Computed values

compound & space group & system & theory & remark & result \\
\hline
corundum-type Mg4Ta2O9 & P-3c1, no. 165 & native Mg interstitial & HSE06 & further charges may be stable & transition level above valence band (+2/+1) 5.09 eV; transition level below conduction band (+2/+1) 0.96 eV; transition level above valence band (+1/0) 5.29 eV; transition level below conduction band (+1/0) 0.76 eV \\
CsAsSe2 & Pbca, no. 61 & Se-on-As antisite & HSE06 & - & transition level above valence band (+1/0) 0.60 eV; transition level below conduction band (+1/0) 1.40 eV; transition level above valence band (0/-1) 0.76 eV; transition level below conduction band (0/-1) 1.24 eV \\